1. CuBF5 (space group C2/c): GW (G₀W₀@r2SCAN) VBM quasiparticle weight Z 0.69, QP weight at the CBM 0.68
2. Ir2Y5O12 (space group C2/m): GW (G₀W₀@r2SCAN) VBM quasiparticle weight Z 0.68, QP weight at the CBM 0.68
3. brannerite-type V2CuO6 (space group C2/m): GW (G₀W₀@r2SCAN) VBM quasiparticle weight Z 0.65, QP weight at the CBM 0.66
4. wurtzite-stannite MgCu2SiS4: GW (G₀W₀@r2SCAN) VBM quasiparticle weight Z 0.72, QP weight at the CBM 0.80
5. GaInCu2Te4 (space group I-42m): GW (G₀W₀@HSE06) VBM quasiparticle weight Z 0.76, QP weight at the CBM 0.78